Calculated properties

Compound, Space group, Theory, Result
Ti8Mo2Ir, C2/m, r²SCAN, energy above hull 24 meV/atom; cohesive energy 5.34 eV/atom; states at Fermi level 0.99 per eV per atom; unenhanced Sommerfeld coefficient 25.7 mJ/(mol K²); density 7.17 g/cm³; formation energy with spin-orbit coupling -0.259 eV/atom
Sc3SnN2, P63/mmc, r²SCAN, energy above hull 6 meV/atom; cohesive energy 5.83 eV/atom; states at Fermi level 0.21 per eV per atom; unenhanced Sommerfeld coefficient 3.00 mJ/(mol K²); density 5.20 g/cm³; formation energy with spin-orbit coupling -1.679 eV/atom
PdCrTe4, C2/m, r²SCAN+rVV10, energy above hull 23 meV/atom; cohesive energy 3.38 eV/atom; states at Fermi level 0.35 per eV per atom; unenhanced Sommerfeld coefficient 4.92 mJ/(mol K²); density 7.26 g/cm³; formation energy with spin-orbit coupling -0.345 eV/atom
In5SnBi2, Pbam, r²SCAN+rVV10, energy above hull 77 meV/atom; cohesive energy 2.67 eV/atom; states at Fermi level 0.44 per eV per atom; unenhanced Sommerfeld coefficient 8.24 mJ/(mol K²); density 8.33 g/cm³; formation energy with spin-orbit coupling 0.057 eV/atom
RhCu2Zn3, Cmmm, r²SCAN, energy above hull 47 meV/atom; cohesive energy 3.17 eV/atom; states at Fermi level 0.33 per eV per atom; unenhanced Sommerfeld coefficient 4.68 mJ/(mol K²); density 9.21 g/cm³
CaZrNbIr2, I-4m2, r²SCAN, energy above hull 6 meV/atom; cohesive energy 6.36 eV/atom; states at Fermi level 0.51 per eV per atom; unenhanced Sommerfeld coefficient 6.05 mJ/(mol K²); density 9.43 g/cm³; formation energy with spin-orbit coupling -0.665 eV/atom
Zr2TiSi2, P4/mbm, r²SCAN, energy above hull 21 meV/atom; cohesive energy 5.98 eV/atom; states at Fermi level 0.39 per eV per atom; unenhanced Sommerfeld coefficient 4.60 mJ/(mol K²); density 5.35 g/cm³
Pt5As2, C2/c, r²SCAN, energy above hull 0.0 meV/atom; cohesive energy 5.15 eV/atom; states at Fermi level 0.45 per eV per atom; unenhanced Sommerfeld coefficient 7.49 mJ/(mol K²); density 16.15 g/cm³; formation energy with spin-orbit coupling -0.233 eV/atom